Computed values

DFT (r2SCAN) predicts that GaNi9Zr2 (P4/mmm) has an ε2^inter(3 eV) of 20 and an ε2^inter(5 eV) of 7.2. r²SCAN shifted to the HSE06 gap gives CrAcPoO6 (P-31c) a RI (long-wavelength limit) of 2.30, a high-frequency dielectric constant of 5.27, a RI at 589 nm of 2.87, a Δn(λ → ∞) of 0.425, a refractive-index anisotropy at 589 nm of 1.098 and a direct absorption onset at α = 1 μm⁻¹ of 2.20 eV. G0W0 from r²SCAN (with r²SCAN's spin-orbit coupling added) predicts that PbTiO3 (Pcca) has a computed G0W0+SOC direct band gap of 4.24 eV and a computed G0W0+SOC direct–fundamental gap difference of 0.00 eV. r²SCAN + spin-orbit coupling gives free carriers (electrons) in In6PtSi2O9 (Fm-3m) a S at carrier concentration 1e+18 cm⁻³ and T = 600 K of -563 μV K⁻¹, a S at carrier concentration 1e+19 cm⁻³ and T = 600 K of -366 μV K⁻¹, a S at carrier concentration 1e+20 cm⁻³ and T = 600 K of -180 μV K⁻¹ and a S at carrier concentration 1e+21 cm⁻³ and T = 600 K of -55 μV K⁻¹. r²SCAN+rVV10 gives ordered ZnTe0.5Se0.5 (R3m) (600 K) a third- to second-order force ratio F3/F2 in percent at classical thermal displacements of 29, a % of heat-carrying phonon scattering from 4ph processes of 28 and a 100 × κC/(κP + κC) of 2. r²SCAN+rVV10 gives RbNbSe2 (P63/mmc) a magnetic moment per atom of 0.00 μB/atom. DFT (r2SCAN) predicts that BiPb7Te8 (Fm-3m) has a density of 8.01 g/cm3, an energy relative to competing phases of 45 meV per atom, a cohesive energy of the solid of 2.94 eV/atom and a total density of states (TDOS) at EF of 0.35 per eV per atom. DFT (r2SCAN) predicts that MoV8Hf3 (P3m1) has a ratio of absorption cross-section to particle volume for a small sphere suspended in water at wavelengths of 400 to 700 nm of 9.8 μm²/μm³ and a ratio of absorption cross-section to particle volume for a small sphere suspended in water at wavelengths of 700 to 1350 nm of 3.4 μm²/μm³.